formula & space group & system & theory & remark & result \\
\hline
Mg$_{3}$Pd$_{4}$Pt$_{3}$P$_{2}$ & Cmmm & - & r²SCAN & - & palladium 4d density of states at the Fermi energy per eV per palladium atom 0.18; platinum 5d density of states at the Fermi energy per eV per platinum atom 0.18; phosphorus 3p density of states at the Fermi energy per eV per phosphorus atom 0.35 \\
Zn$_{2}$V$_{4}$O$_{9}$ & P$\bar{1}$ & - & r²SCAN+U & - & net magnetization 0.4 μB per atom \\
VCoIrGa & F$\bar{4}$3m & - & r²SCAN & - & heat of formation -0.5 eV per atom \\
Nb$_{5}$S$_{2}$ & I4/mmm & - & r²SCAN+rVV10 & - & ω$_{p}$ 3.85 eV; Fermi-surface rms average of v$_{F}$ 3.67 ×10⁵ m/s; figure of merit ρ$_{0λ}$ 15.6 ×10⁻¹⁶ Ω m²; minimum plasma energy ħω_p 2.75 eV; maximum plasma frequency 4.30 eV; ρ × λ (best axis) 12.8 ×10⁻¹⁶ Ω m² \\
Ca$_{5}$In$_{2}$Sb$_{6}$ & Pbam & at 600 kelvin & r²SCAN+rVV10 & - & κ$_{L}$ along a 0.62 W m-1 K-1; κ$_{L}$,b 0.65 W m-1 K-1; lattice thermal conductivity κ$_{l}$ in the c direction 1.0 W m-1 K-1 \\
SrAg2AuBr8 & P2/m & - & r²SCAN+rVV10 & - & calculated E$_{g}$ (insulating spin channel) 0.17 eV \\
Pt6CuZn3 & P21/m & - & r²SCAN & - & average Bader charge of Pt -0.42 e; average Bader charge of Cu 0.38 e; average Bader charge of Zn 0.71 e \\
EuFe4Sb12 & Im-3 & neutral Fe interstitial, 34-atom cell & GGA-PBEsol & not the ground state & density of states N(E) averaged over approximately E$_{F}$ ± 0.4 eV 0.799 states/eV per atom; DOS spin polarization near E$_{F}$ 28.83 %; total magnetic moment per cell 17.87 μ_B; highest spin magnetic moment among all atomic sites 6.827 μ_B \\